DFT results

Crystal	Symmetry	System	Theory	Remark	Result
orthorhombic MoNi2P4W	Pmmn	-	DFT-r2SCAN	-	density 8.07 g/cm³; energy above competing phases -2 meV/atom; cohesive energy 5.12 eV/atom; states at Fermi level 0.25 per eV per atom
orthorhombic IrMgNi2	Cmmm	-	DFT-r2SCAN	-	width of hyperbolic range 0.00 eV; mean interband ε2 from 800 to 2500 nm 44
beta-cryolite (sodium hexafluoroaluminate)	Immm	-	DFT-r2SCAN	-	mean Bader basin volume (Na) 8.9 Å³; mean Bader basin volume (Al) 2.9 Å³; mean Bader basin volume (F) 15.5 Å³
tetragonal CaLa4Te5	I4/m	-	r2SCAN+rVV10	-	quadrupole coupling size (La) 2.69 MHz; highest NQR line (La) 0.530 MHz
Mn2FeGa	F-43m	-	HISS	-	density of states within about 0.2 eV of the Fermi level 0.449 states/eV per atom; spin polarisation near the Fermi level -52.84 %; largest spin moment on one atom 3.929 μB
(110) orthorhombic Ag2F7K3 surface	Ccce	terminated by F over F, K and F	DFT-r2SCAN	-	outer atoms move out from slab middle (F) -0.39 Å
rhombohedral Mo3Sb2V3	R32	-	DFT-r2SCAN	-	states at Fermi level with spin-orbit coupling 0.64 per eV per atom
cubic KBr(110)/SnSe(100) (Pnma) heterostructure	-	-	r2SCAN+rVV10 with HSE06 band edges	-	valence offset (film less substrate) -2.23 eV; conduction offset (film less substrate) 2.31 eV
antiperovskite GeOSr3	Pnma	H at an interstitial site (H_i), at the allowed chemical potentials that minimize its formation energy	r2SCAN+rVV10 with HSE06 band edges	-	formation energy with Fermi level at valence band top (charge +1) 0.64 eV; formation energy with Fermi level at valence band top (charge 0) 1.18 eV; formation energy with Fermi level at valence band top (charge -1) 1.46 eV
orthorhombic Ca6Pd5Rh	Cmmm	-	DFT-r2SCAN	-	resistivity times mean free path along worst axis 25.1 ×10⁻¹⁶ Ω m²
tetragonal As4Rh3Sr2	P4mm	-	DFT-r2SCAN	-	interband ε2 (3 eV) 7.9; interband ε2 (5 eV) 6.5
Ta2Ru3Sn2	R3m	electrons	HSE06+SOC	-	Seebeck coefficient at 300 K (doping 1e+18 per cm³) -452 μV/K; Seebeck coefficient at 300 K (doping 1e+19 per cm³) -259 μV/K; Seebeck coefficient at 300 K (doping 1e+20 per cm³) -97 μV/K; Seebeck coefficient at 300 K (doping 1e+21 per cm³) -28 μV/K
C14H13N3O3S	P21	-	r2SCAN+rVV10	-	field gradient Vzz (S) 1.90 ×10²¹ V/m²; field gradient's asymmetry (S) 0.66; quadrupole coupling size (S) 3.18 MHz; highest NQR line (S) 1.70 MHz
tetragonal Al10Au5Gd2Si2	I4/mmm	-	DFT-r2SCAN	-	states at the Fermi level 0.25 per eV per atom
tetragonal IrTi4Zn	P4/mmm	-	r2SCAN+SOC	-	energy of formation -0.48 eV per atom
Rb2NaAl6F21	C2	Al on Na's site	r2SCAN with HSE06 band edges	further charges may be stable; By its imaginary polar vibration the perfect crystal would distort at 0 K, and these numbers are for the undistorted form	transition level above valence band (+2/0) 7.58 eV; transition level below conduction band (+2/0) 1.98 eV